r2SCAN gives Ba2EuNbO6 [C2/m] a cell volume (Z = 4) of 618.4 Å³.
r2SCAN+U gives Na3V5O12 [P-1] a unit cell volume of 940.8 Å³ and a number of atoms in the cell of 80.
r2SCAN predicts that ScNbSnB2 [P3m1] has a unit cell volume of 70.50 Å³ and a number of atoms in the cell of 5.
r2SCAN gives SrMg6In6 [Immm] a cell volume of 636.2 Å³ and a number of formula units Z of 2.
r2SCAN gives Zn2SSe [P3m1] a volume of the unit cell of 84.47 Å³ and a number of formula units Z of 1.
MACE-MPA-0 (machine-learned potential) predicts that LuScTa2O8 [C2] has a unit-cell volume (Z = 2) of 280.2 Å³ and a volume per atom of 11.68 Å³.
HSE06 gives HfTiSn2C4 [P3m1] a conventional cell volume of 121.8 Å³ and a number of formula units Z of 1.
HSE06 gives CdZn6S7 [R3m] a volume of the conventional unit cell (hexagonal axes) of 869.3 Å³ and a number of atoms in the cell of 42.